Within HISS, AgSr2LaSe4 (P2/m) is found to have a unit cell volume (Z = 1) of 230.3 Å³ and a volume per atom of 28.79 Å³.